Computed values

Task: estimate the DFT-PBEsol result for CuZn2O3 (Cm).
Answer: volume of the unit cell 279.3 Å³ and number of formula units Z 4